DFT results

* Ti2Se3 (R-3m, No. 166): vdW-DF3-opt1 unit-cell volume (hexagonal axes) 299.6 Å³, number of formula units Z 3
* NiPtIrTi (Pmmm, No. 47): LDA unit-cell volume (Z = 1) 52.79 Å³
* AlIn3Sc2N6 (Cmmm, No. 65): PBEsol unit-cell volume (24 atoms) 275.5 Å³
* Fe4Rb13O17 (P1, No. 1): r2SCAN+U unit-cell volume 697.3 Å³, number of atoms in the cell 34, volume per atom 20.51 Å³
* HfSe2 (P4_2/nmc, No. 137): PET-OMat-S+D3(BJ) (machine-learned potential) unit-cell volume (Z = 2) 140.1 Å³
* PtWO4 (Cmmm, No. 65): SevenNet-0 (machine-learned potential) (remark: doubtful: it relaxed to a cell whose proportions differ from the given one's by over 8%) unit-cell volume 141.6 Å³, number of formula units Z 2
* α-Mo3Bi2O12: r2SCAN+D3 (remark: D3 may have made this false) unit-cell volume 943.8 Å³, number of atoms in the cell 68, volume per atom 13.88 Å³
* Al6Ir2CoNb3 (Cmmm, No. 65): PBEsol unit-cell volume 348.9 Å³, number of formula units Z 2
* ordered Mg0.4Zn0.2Cd0.4O (Cm, No. 8): MACE-MPA-0 (machine-learned potential) unit-cell volume (20 atoms) 279.1 Å³
* Pt2MoMg (P4/mmm, No. 123): r²SCAN unit-cell volume (4 atoms) 61.32 Å³
* Ir7Zr (Fm-3m, No. 225): MACE-MPA-0 (machine-learned potential) unit-cell volume (Z = 4) 483.2 Å³
* ZrNaS2 (R-3m, No. 166): PBEsol unit-cell volume (hexagonal axes) 231.4 Å³, number of atoms in the cell 12
* Pd8Hf (I4/mmm, No. 139): r²SCAN unit-cell volume 275.9 Å³, number of formula units Z 2
* ZrBaO3 (Imma, No. 74): PET-MAD-S 1.6+D3(BJ) (machine-learned potential) unit-cell volume 294.2 Å³, number of formula units Z 4, volume per atom 14.71 Å³
* ScRhCu2 (P4/mmm): r²SCAN unit-cell volume (Z = 1) 55.76 Å³
* ZrSiC2 (P3m1): PET-OMat-S (machine-learned potential) unit-cell volume (20 atoms) 270.9 Å³
* NiFeB2O6 (R-3, No. 148): r2SCAN+U unit-cell volume (hexagonal axes) 263.7 Å³, number of formula units Z 3, volume per atom 8.790 Å³
* Zn3Mo (Pm-3m, No. 221): PBE unit-cell volume 57.64 Å³, number of atoms in the cell 4
* PbLi2O3 (C2/c, No. 15): PBEsol unit-cell volume (Z = 4) 256.7 Å³
* Fe3Co3IrIn (Pmmm): SevenNet-l3i5 (machine-learned potential) unit-cell volume (Z = 1) 104.7 Å³
* rhombohedral Sb: PBE+D3(BJ) unit-cell volume (hexagonal axes, 6 atoms) 181.9 Å³
* Bi3In4Sb (P4mm, No. 99): r2SCAN+rVV10 unit-cell volume (8 atoms) 241.0 Å³
* GaLiCl4 (I-4, No. 82): r2SCAN+rVV10 unit-cell volume (Z = 2) 298.9 Å³
* MoRu2Co (P-6m2): LDA unit-cell volume 51.85 Å³, number of atoms in the cell 4